First-principles data

At the optB88-vdW level, SnPtS4 (P-4m2) shows a unit cell volume (24 atoms) of 534.4 Å³.

According to HSE06, SrIrZn2 (R3m) has a unit-cell volume (hexagonal axes, Z = 3) of 270.5 Å³.

At the r2SCAN level, Re4Si7 (Cm, monoclinic) shows a unit cell volume (Z = 4) of 601.9 Å³ and a volume per atom of 13.68 Å³.

At the HSE06+D3(BJ) level, BaBrPb (R-3m, rhombohedral) shows a unit cell volume (hexagonal axes, Z = 6) of 644.5 Å³.

According to N12, GeO6TiZn2 (R3, rhombohedral) has a conventional cell volume (hexagonal axes, 30 atoms) of 292.4 Å³.

According to PBEsol, Al4CoPtRh2 (R-3m, rhombohedral) has a volume of the unit cell (hexagonal axes, Z = 3) of 312.4 Å³.

At the r2SCAN level, B3Ca2ClH12 (C222_1, orthorhombic) shows a conventional cell volume of 759.6 Å³ and a number of atoms in the cell of 72.

At the PBE level, PdNiGe2 (P21/m) shows a volume of the unit cell (8 atoms) of 121.6 Å³.

According to PET-OMAD-S (machine-learned potential), InPRh2 (Pmmn, orthorhombic) has a unit cell volume (Z = 2) of 128.3 Å³ and a volume per atom of 16.03 Å³.

At the r2SCAN level, Cd2SnO4 (Pbam) shows a conventional cell volume of 177.5 Å³ and a number of atoms in the cell of 14.

At the SevenNet-0 (machine-learned potential) level, CTiZr (R-3m, rhombohedral) shows a unit cell volume (hexagonal axes) of 278.3 Å³ and a number of formula units Z of 6.

At the PET-OMat-S (machine-learned potential) level, AgHg2InS2Se2 (Fmm2, orthorhombic) shows a cell volume of 893.6 Å³ and a number of atoms in the cell of 32.